DFT results

a CuTa gate on a-Al2O3 was studied in r²SCAN with HSE06 band edges (remark: a learned potential made the glass; doubtful), where its hole barrier equals 4.365 eV.